{"formula": "monoclinic Mg7HgZn56O64", "sg": "#8", "xc": "r2SCAN meta-GGA", "total spin moment [μB/formula unit]": 0.00}
{"formula": "tetragonal Ti3Co4Al", "sg": "#123", "xc": "rev-vdW-DF2+SOC", "net magnetic moment [μB/formula unit]": 2.54}
{"formula": "Ba2La2Se5", "sg": "Cmce", "xc": "r²SCAN+rVV10", "magnetic moment per formula unit [μB]": 0.00}
{"formula": "hexagonal Ti5AlSn3", "sg": "#193", "xc": "r2SCAN meta-GGA", "net moment [μB/formula unit]": 0.00}
{"formula": "NpSi2", "sg": "C2/c", "xc": "DFT-LDA", "total magnetic moment [μB per formula unit]": 0.00}
{"formula": "tetragonal LiCa3La3Mg6Au8Te6", "sg": "#129", "xc": "DFT (PBEsol)", "M_tot per f.u. [μB]": 0.00}
{"formula": "Nb3BeB5", "sg": "P-62m", "xc": "DFT (PBE)", "magnetic moment [μB per formula unit]": 0.00}
{"formula": "tetragonal Ba3Co2O6", "sg": "#139", "xc": "PBE+U", "magnetic moment per formula unit [μB]": 0.00}
{"formula": "PbSc2O4", "sg": "Pnma", "xc": "r²SCANh", "magnetic moment [μB/formula unit]": 0.00}
{"formula": "tetragonal LaTi2Ga2", "sg": "#139", "xc": "DFT-LDA", "total magnetic moment [μB per formula unit]": 0.00}
{"formula": "triclinic (P4NH3S4)(NH3)", "sg": "#1", "xc": "r²SCAN+D4", "magnetic moment [μB per formula unit]": 0.00}
{"formula": "B15PN16", "sg": "P63mc", "xc": "HSE06+D3", "total spin moment per formula unit [μB]": 0.00}